{"formula": "tetragonal Mn2MoAl", "sg": "P4/mmm", "xc": "r2SCAN meta-GGA", "ρλ along the worst axis [×10⁻¹⁶ Ω m²]": 14.5, "transport spin polarisation [%]": 31}
{"formula": "a-Si57N43 (at.%, density 2.342 g/cm³)", "xc": "r2SCAN+rVV10", "remark": "a learned potential made the glass", "elastic modulus [GPa]": 150.564, "average bond length [Å]": 1.930, "energy of formation [eV atom⁻¹]": -0.634, "hydrostatic stress (compression positive) [GPa]": -7.098}